DFT results

## BiAl2Se4 (No. 126), selenium-site iodine
r2SCAN+rVV10 with HSE06 band edges results
(+1/0) charge transition level above the VBM: 2.25 eV
(+1/0) charge transition level below the CBM: 0.77 eV

## Ba<sub>2</sub>MnRuO<sub>6</sub> (C2/m)
r²SCAN results
formation energy per atom: -2.3 eV/atom